formula & symmetry & theory & D(E$_F$) [per eV per atom] \\
\hline
Sc$_2$CoPt & Fm-3m & r2SCAN & 0.31 \\
Ba$_2$Ag$_4$GeBi$_3$ & P-4m2 & r2SCAN+rVV10 & 0.37 \\
SrMgAg$_2$Ga & Imm2 & r2SCAN & 0.53 \\
CaScPdPt & F-43m & r2SCAN & 0.52 \\